Simulation summary

Cr1 Ga1 Sc1 V1 in No. 216 was studied in r2SCAN, where its net magnetic moment μ equals 0.18 μ_B/atom.

Within HSE06, Ag2 Li1 O4 Sb1 in No. 10 is found to have a net magnetic moment μ of 0.00 μ_B/atom.

Within r2SCAN, Ga2 O3 in No. 229 is found to have a net magnetic moment μ of 0.00 μ_B/atom.

Within r2SCAN, Ti4CrPd3 in P4/mmm is found to have a net magnetic moment μ of 0.37 μ_B/atom.

Within r2SCAN+U, BaFeF5 in C2/c is found to have a net magnetic moment μ of 0.00 μ_B/atom.

Within r2SCAN, Ag2 Ga1 La3 in No. 164 is found to have a net magnetic moment μ of 0.07 μ_B/atom.

Co2 Cu1 Y2 in No. 71 was studied in PBEsol+SOC, where its net magnetic moment μ equals 0.06 μ_B/atom.

Within r2SCAN, Pd6 Sb1 Si1 in No. 26 is found to have a net magnetic moment μ of 0.00 μ_B/atom.